Computed values

Within r²SCAN, GaZr4S8 (space group F-43m) is found to have a states at the Fermi level of 0.50 per eV per atom.
Within PBEsol, CsIn2 (space group Imma) is found to have a volume of 34.6 Å³/atom.
Ba2Ir3PtSb4 (space group P-4m2) was studied in r²SCAN, where its states at the Fermi level per eV per atom of its element (Ba 5d) equals 0.41, its states at the Fermi level per eV per atom of its element (Ir 5d) equals 0.60, its states at the Fermi level per eV per atom of its element (Pt 5d) equals 0.41, its states at the Fermi level per eV per atom of its element (Sb 5s) equals 0.031 and its states at the Fermi level per eV per atom of its element (Sb 5p) equals 0.38.
Within r²SCAN, HoPt2 (space group Fd-3m) is found to have a unscreened plasma energy of free electrons of 3.88 eV, a lowest plasmon of 12.34 eV, a sunlight absorbed by an opaque piece of 41 %, a daylight through a 10 nm film of 12 % and a mean interband ε2 from 800 to 2500 nm of 38.